Simulation summary

Compound, Space group, Functional, Result
rutile ZnF2, P42/mnm, PBE, unit cell volume 73.26 Å³; number of atoms in the cell 6
orthorhombic SnGeSi₂O₈, "Immm, orthorhombic", PBEsol, unit cell volume 223.4 Å³; number of formula units Z 2